Calculated properties

With DFT-HSE06, we obtain for the (Al(Hf)–Sc(Hf)) defect complex in HZO (Pc) (an ordered alloy) (remark: the host may rearrange around Al_Hf–Sc_Hf(+1)) a magnetic moment (q = +1) of 1 μ_B.
Calculations on Ni on Zn's site in CdZnS2 (P-4m2) with r2SCAN with HSE06 band edges yield a trap level Et − Ev (+1/0) of 0.42 eV, a trap depth Ec − Et (+1/0) of 2.12 eV, a trap level Et − Ev (0/−1) of 2.24 eV and a trap depth Ec − Et (0/−1) of 0.30 eV.
Calculations on Y4RuIn (F-43m) with DFT-r2SCAN yield a reflectance dip wavelength of 630 nm and a dip reflectivity R_dip of 49 %.
With PET-MAD-S 1.6 (machine-learned potential), we obtain for AlRuNb4N2 (P-6m2) a lowest ω_opt(Γ) (< 0 if imaginary) of 54.90 cm⁻¹.